## ScLaPt2Al2 (P-3m1)
rev-vdW-DF2 results
unit cell volume (Z = 1): 121.4 Å³

## In2USe3 (C2/m)
r²SCAN+rVV10 results
unit cell volume (Z = 4): 697.2 Å³

## V4SnC2Se (P-6m2)
SevenNet-l3i5 (machine-learned potential) results
unit cell volume (Z = 1): 104.5 Å³

## Sc5Sb4S (I4/mmm)
GGA-PBEsol results
unit cell volume: 460.4 Å³
number of formula units Z: 2